First-principles data

At the r²SCAN level, L21 Co2TaGa shows a magnetic moment per atom of 0.50 μ_B/atom.

According to r²SCAN, gamma-uranium trioxide (I4_1/amd, tetragonal) has a NN U–O separation of 1.79 Å.

At the r²SCAN level, the (001) surface of LiAlCl4 (P21/c) (ending in 2 Cl over Li, from the bulk band edges) shows an E_vac − E_VBM of 8.29 eV.

At the r²SCAN+rVV10 level, Rb4InAsCl12 (P4/mmm, tetragonal) shows a formation energy relative to the convex hull of 0.0 meV per atom, a cohesive energy of the solid of 3.03 eV/atom and a theoretical density of 3.25 g/cc.

According to r²SCAN+U+rVV10, thallium manganese tin chloride (Tl2MnSnCl6) (R-3, rhombohedral) has a magnetic moment per atom of 0.00 μ_B/atom.

According to r²SCAN+rVV10, Rb2LiGaSb2 (Ibam) has an electron band mass of 0.75 mₑ.

According to r²SCAN, MgHfN2 (I41/amd) (at 600 K) has a κph of 6.7 W/(m·K), an isotopically pure lattice thermal conductivity of 6.7 W/(m·K), a κph with boundary scattering for 100 nm grains of 3.7 W/(m·K), a thermal diffusivity due to phonons of 1.9 mm²/s, a CV/V of 3.44 MJ/(m³ K) and a heat-capacity-weighted relative anharmonic linewidth (% of phonon frequency) of 3.9.

According to r²SCAN, KTe (Pbam) (-1.6% biaxial strain in the (001) plane) (remark: doubtful) has a static k value of 12.3.

According to r²SCAN+rVV10 shifted to the HSE06 gap, BaLa2Ge2S8 (Cc) has a nb(589 nm) of 2.40, a refractive index at 589 nm nearly normal to the bc plane of 2.41 and a refractive index at 7° from [001] at a wavelength of 589 nm of 2.45.

At the r²SCAN+rVV10 shifted to the HSE06 gap level, HgNp(SO4)2 (P-3m1, trigonal) shows a calculated absorption edge offset above Eg of 0.04 eV, a lowest photon energy with direct absorption coefficient α_dir ≥ 10 μm⁻¹ of 2.17 eV and a photovoltaic efficiency limit of a 0.5 μm film from direct optical transitions of 27.8 %.

At the r²SCAN with HSE06 band edges level, a Se vacancy in Cu2CdSiSeS3 (Cm, monoclinic) (in the growth environment that most promotes this defect) shows a defect formation enthalpy with the Fermi energy at midgap of 1.79 eV.

At the BEEF-vdW level, RhAgCu4 (P4/mmm) shows an atomic volume of 13.7 Å^3/atom.

At the r²SCAN level, barium zinc plutonium oxide (Ba3ZnPu2O9) (P-3m1, trigonal) shows a mh* (ab plane) of 7.9 mₑ.

According to r²SCAN, SnGe2Te6 (C2/c, monoclinic) has a reciprocal of the direction-averaged inverse hole effective mass of 0.358 mₑ.

According to r²SCAN, Ac2O2(O2) (C2/m, monoclinic) has an effective electron mass at 4° to the [10−1] direction of 0.58 mₑ, a b-axis electron effective mass of 0.59 mₑ and an effective electron mass at 6° to the [101] direction of 3.8 mₑ.

At the r²SCAN level, strontium copper silicide (Sr2Cu3Si) (Pmm2, orthorhombic) shows an abs. cross section per particle volume (small sphere in water, 400–700 nm) of 27 μm²/μm³ and an abs. cross section per particle volume (small sphere in water, 700–1350 nm) of 5.1 μm²/μm³.